First-principles data

Calculations on a Ge–Be defect pair (Ge_Ga–Be_Ga) in β-gallia with hybrid DFT (HSE06) (remark: shallow levels aren't counted) yield an upper limit of the stable charge-state range of 1 e and a q_min (most negative stable charge) of 0 e.
With hybrid DFT (HSE06), we obtain for a Mn–Li defect pair (Mn_Ga–Li_Ga) in wurtzite gallium(III) nitride (P6₃mc) (remark: shallow levels aren't counted) an upper limit of the stable charge-state range of 1 e and a q_min (most negative stable charge) of -3 e.
Calculations on a missing Si atom (v_Si) in 3C-carborundum (F-43m) with hybrid DFT (HSE06) (remark: v_Si(+1) can rearrange into a lower defect; v_Si can rearrange into a lower defect; shallow levels aren't counted) yield an upper limit of the stable charge-state range of 1 e.
With hybrid DFT (HSE06), we obtain for a Mg–Ga defect pair (Mg_Si–Ga_Si) in α-quartz silicon dioxide (remark: shallow levels aren't counted) an upper limit of the stable charge-state range of 0 e.